DFT results

compound  space group  method  result
tetragonal Ba$_2$IrPtN  P4/mmm, no. 123  r2SCAN+rVV10  states at Fermi level with spin-orbit coupling 0.22 per eV per atom
monoclinic Y$_3$Al$_2$Sn$_4$  C2/m, no. 12  r2SCAN  states at Fermi level with spin-orbit coupling 0.36 per eV per atom
tetragonal MgHf$_2$Zn$_3$  P4/mmm, no. 123  r2SCAN  states at Fermi level with spin-orbit coupling 0.65 per eV per atom; cohesive energy with spin-orbit coupling 3.20 eV/atom
hexagonal IrAl$_3$  P6$_3$/mmc, no. 194  r2SCAN  states at Fermi level with spin-orbit coupling 0.23 per eV per atom; cohesive energy with spin-orbit coupling 5.03 eV/atom
hexagonal CaPt$_4$In$_6$  P-6m2, no. 187  r2SCAN  states at Fermi level with spin-orbit coupling 0.40 per eV per atom
L12 TiPt$_3$  -  r2SCAN  states at Fermi level with spin-orbit coupling 0.24 per eV per atom; cohesive energy with spin-orbit coupling 5.92 eV/atom
orthorhombic Zr$_2$TaRu  Imm2, no. 44  r2SCAN  states at Fermi level with spin-orbit coupling 0.81 per eV per atom; cohesive energy with spin-orbit coupling 6.46 eV/atom
rhombohedral Mg$_2$GeBi  R3m, no. 160  r2SCAN+rVV10  states at Fermi level with spin-orbit coupling 0.28 per eV per atom
La2PtCuAs2O2  P-4m2  r2SCAN  states at Fermi level with spin-orbit coupling 0.32 per eV per atom
Pt8Au  Immm  r2SCAN  states at Fermi level with spin-orbit coupling 1.34 per eV per atom
Y3IrAu2  P4/mmm  r2SCAN  states at Fermi level with spin-orbit coupling 0.57 per eV per atom
orthorhombic MgRhPt$_2$  Cmmm, no. 65  r2SCAN  states at Fermi level with spin-orbit coupling 0.76 per eV per atom; cohesive energy with spin-orbit coupling 4.82 eV/atom
monoclinic AgTa$_4$Se$_6$S$_2$  C2/m, no. 12  r2SCAN+rVV10  states at Fermi level with spin-orbit coupling 0.34 per eV per atom
Ag6Zn6Sn  Immm  r2SCAN  states at Fermi level with spin-orbit coupling 0.25 per eV per atom
hexagonal Ca$_2$PdCuSb$_2$  P-6m2, no. 187  r2SCAN  states at Fermi level with spin-orbit coupling 0.29 per eV per atom
orthorhombic ZrTa$_2$C$_3$  Immm, no. 71  r2SCAN  states at Fermi level with spin-orbit coupling 0.28 per eV per atom; cohesive energy with spin-orbit coupling 8.05 eV/atom
Ni2PtSe4  P-1  r2SCAN  states at Fermi level with spin-orbit coupling 0.53 per eV per atom
monoclinic Li$_4$Ni$_3$Cr$_3$Te$_2$O$_{16}$  Cm, no. 8  r2SCAN+U  states at Fermi level with spin-orbit coupling 0.15 per eV per atom
TiTcRhSn  F-43m  r2SCAN  states at Fermi level with spin-orbit coupling 0.03 per eV per atom
monoclinic Rh$_6$Ir$_2$Pt  C2/m, no. 12  r2SCAN  states at Fermi level with spin-orbit coupling 1.18 per eV per atom; cohesive energy with spin-orbit coupling 5.53 eV/atom
rhombohedral Pt$_2$Te$_3$  R-3m, no. 166  r2SCAN+rVV10  states at Fermi level with spin-orbit coupling 0.26 per eV per atom
Hf2TiRh  P4/mmm  r2SCAN  states at Fermi level with spin-orbit coupling 0.48 per eV per atom; cohesive energy with spin-orbit coupling 5.95 eV/atom
monoclinic PtAuSb  C2/m, no. 12  r2SCAN  states at Fermi level with spin-orbit coupling 0.33 per eV per atom
Rb7Au5H2  Immm  r2SCAN  states at Fermi level with spin-orbit coupling 0.32 per eV per atom